- La3DyC8 [P4/mmm]: PBEsol, quasi-harmonic to first order, at constant pressure, with the electrons' part, if any C_p at 300 K (PBEsol) 239 J/(mol K)
- SnNb2Sb3 [Fmm2]: PBEsol, quasi-harmonic to first order, at constant pressure, with the electrons' part, if any C_p at 300 K (PBEsol) 148.2 J/(mol K)
- NbSiSb [P4/nmm]: PBEsol, quasi-harmonic to first order, at constant pressure C_p at 300 K (PBEsol) 68.7 J/(mol K)
- Rh3Te4 [C2/m]: PBEsol, quasi-harmonic to first order, at constant pressure C_p at 300 K (PBEsol) 172.9 J/(mol K)
- Ni2Ga3 [P-3m1]: PBEsol, quasi-harmonic to first order, at constant pressure, with the electrons' part, if any C_p at 300 K (PBEsol) 120.5 J/(mol K)
- RhB [P63/mmc]: PBEsol, quasi-harmonic to first order, at constant pressure, with the electrons' part, if any C_p at 300 K (PBEsol) 40.2 J/(mol K)
- In4ZnAg [I422]: PBEsol, quasi-harmonic to first order, at constant pressure, with the electrons' part, if any C_p at 300 K (PBEsol) 157.2 J/(mol K)
- zircon-type erbium phosphate (ErPO4): PBEsol, quasi-harmonic to first order, at constant pressure, with the electrons' part, if any C_p at 300 K (PBEsol) 100.8 J/(mol K)
- Ag7Yb2 [Cmcm]: PBEsol, quasi-harmonic to first order, at constant pressure, with the electrons' part, if any C_p at 300 K (PBEsol) 232.2 J/(mol K)
- InSc3O [Pm-3m]: PBEsol, quasi-harmonic to first order, at constant pressure C_p at 300 K (PBEsol) 115.5 J/(mol K)
- inverse perovskite PbBa3O: PBEsol, quasi-harmonic to first order, at constant pressure C_p at 300 K (PBEsol) 125.0 J/(mol K)
- Tl4Te3 [I-43d]: PBEsol, quasi-harmonic to first order, at constant pressure, with the electrons' part, if any C_p at 300 K (PBEsol) 186.2 J/(mol K)
- PrLi2IBr2 [R3m]: PBEsol, quasi-harmonic to first order, at constant pressure C_p at 300 K (PBEsol) 153.0 J/(mol K)
- LaYB4C4 [P4/m]: PBEsol, quasi-harmonic to first order, at constant pressure, with the electrons' part, if any C_p at 300 K (PBEsol) 147 J/(mol K)
- TlLiI2 [I4/mcm]: PBEsol, quasi-harmonic to first order, at constant pressure C_p at 300 K (PBEsol) 105.6 J/(mol K)
- Pb2CdTb2Li [P3m1]: PBEsol, quasi-harmonic to first order, at constant pressure, with the electrons' part, if any C_p at 300 K (PBEsol) 148.2 J/(mol K)